Computed values

Within MS-PBEl, PbSnZnS3 [I4mm] is found to have a unit-cell volume (Z = 2) of 292.4 Å³.

Within optPBE-vdW, Ir2Cu2Ni [R-3m] is found to have a cell volume V (hexagonal axes) of 198.8 Å³ and a number of formula units Z of 3.

Cs2LiAgF4 [I-4] was studied in r²SCAN, where its volume of the unit cell (16 atoms) equals 310.2 Å³.

CuAuAg7 [P312] was studied in HSE06, where its cell volume equals 153.9 Å³ and its number of atoms in the cell equals 9.

Zr2TiPdSi4 [Pm] was studied in GGA-PBEsol, where its volume of the conventional unit cell equals 126.5 Å³, its number of atoms in the cell equals 8 and its volume per atom equals 15.81 Å³.

Ti2FeRu5B2 [P4/mbm] was studied in r²SCAN, where its volume of the unit cell equals 246.4 Å³ and its number of atoms in the cell equals 20.

Within r²SCAN, Pd6ZnBi [P4/mmm] is found to have a cell volume V of 126.9 Å³ and a number of formula units Z of 1.

Al3As2Sb [P3m1] was studied in GGA-PBEsol, where its unit cell volume equals 149.8 Å³ and its number of formula units Z equals 1.